Simulation summary

ordered Ba<sub>0.5</sub>Sr<sub>1.5</sub>Si [Pmc2<sub>1</sub>] was studied in HSE06 with spin–orbit coupling, where its intrinsic Seebeck coefficient at 300 K equals -159 μV/K, its intrinsic Seebeck coefficient at 600 K equals -175 μV/K and its intrinsic Seebeck coefficient at 900 K equals -203 μV/K.
RuAsP [Pmn2<sub>1</sub>] was studied in HSE06 with spin–orbit coupling, where its thermopower S (undoped, a direction, 600 K) equals -158 μV/K, its thermopower S (undoped, a direction, 900 K) equals -161 μV/K, its Seebeck coefficient along b at zero doping and T = 600 K equals 608 μV/K, its Seebeck coefficient along b at zero doping and T = 900 K equals 444 μV/K, its Seebeck coefficient along c at zero doping and T = 600 K equals -12 μV/K and its Seebeck coefficient along c at zero doping and T = 900 K equals -42 μV/K.